Computed values

According to PBEsol+DMFT, BaCuSO [Pmmm] has a Sommerfeld coefficient of 4.492 mJ/(mol K²).
At the PBEsol+DMFT level, the (110) surface of TaWMo2 [P4/mmm] (4.5 Å film) shows a Sommerfeld coefficient of 11.836 mJ/(mol K²).
According to PBEsol+DMFT, monoclinic HfMoSn$_{2}$Se$_{8}$ [C2/m] has a Sommerfeld coefficient of 36.42 mJ/(mol K²).
At the PBEsol+DMFT level, B20 MnSi shows a Sommerfeld coefficient of 12.840 mJ/(mol K²). When MnSi (P213) is measured, the Sommerfeld coefficient is 36 mJ/(mol K²).
At the PBEsol+DMFT level, D022 NbAl3 [I4/mmm] shows a Sommerfeld coefficient of 1.676 mJ/(mol K²).
According to PBEsol+DMFT, tetragonal ScPt$_{2}$Ni [P4/mmm] has a Sommerfeld coefficient of 18.016 mJ/(mol K²).
According to PBEsol+DMFT, trigonal CrMoP$_{2}$ [P$\bar{3}$m1] has a Sommerfeld coefficient of 7.396 mJ/(mol K²).
At the PBEsol+DMFT level, CaMoO3 [I4/mcm] shows a Sommerfeld coefficient of 9.335 mJ/(mol K²).
At the PBEsol+DMFT level, cubic NiSnGe [F$\bar{4}$3m] shows a Sommerfeld coefficient of 3.012 mJ/(mol K²).
At the PBEsol+DMFT level, a (100)-oriented monoclinic Zr$_{5}$Ru surface [C2/m] (5.1 Å film) shows a Sommerfeld coefficient of 21.846 mJ/(mol K²).
At the PBEsol+DMFT level, tetragonal ScNb$_{2}$Mn$_{3}$ [P4/mmm] (at 2 GPa) (remark: doubtful: the result may owe much to the strain of another method's geometry) shows a Sommerfeld coefficient of 29.154 mJ/(mol K²).
At the PBEsol+DMFT level, CoGe [P63/mmc] (started as P63/mmc) shows a Sommerfeld coefficient of 3.492 mJ/(mol K²).